Simulation summary

* Sc2C (discandium carbide) (No. 63): DFT-r2SCAN logarithmic derivative of the magnetic moment with respect to volume 0.30, incompressibility K 71.5 GPa
* Sc2TiAlO (P4/mmm): DFT-r2SCAN logarithmic derivative of the magnetic moment with respect to volume 1.97, incompressibility K 114 GPa
* Sc12ZrAl3 (P4/mmm): DFT-r2SCAN logarithmic derivative of the magnetic moment with respect to volume 3.12, incompressibility K 63.3 GPa
* MnCoRhSi (F-43m): DFT-r2SCAN logarithmic derivative of the magnetic moment with respect to volume 0.30, incompressibility K 222 GPa
* Y3FeNi8 (No. 166): DFT-r2SCAN logarithmic derivative of the magnetic moment with respect to volume 1.36, incompressibility K 138 GPa
* CoNi2Cu (No. 160): DFT-r2SCAN logarithmic derivative of the magnetic moment with respect to volume 0.60, incompressibility K 203 GPa
* Er2Co7B3 (No. 191): DFT-r2SCAN (remark: 4f moments left out) logarithmic derivative of the magnetic moment with respect to volume 1.09, incompressibility K 197 GPa
* Sr2InSnO6 (No. 14): DFT-r2SCAN logarithmic derivative of the magnetic moment with respect to volume 0.05, incompressibility K 131 GPa
* Sr2Zr2Sb2OF2 (No. 139): DFT-r2SCAN logarithmic derivative of the magnetic moment with respect to volume 2.06, incompressibility K 61.3 GPa
* La2CrGa6 (No. 225): DFT-r2SCAN logarithmic derivative of the magnetic moment with respect to volume 0.94, incompressibility K 71.2 GPa
* NiIr3 (No. 44): DFT-r2SCAN logarithmic derivative of the magnetic moment with respect to volume 1.23, incompressibility K 322 GPa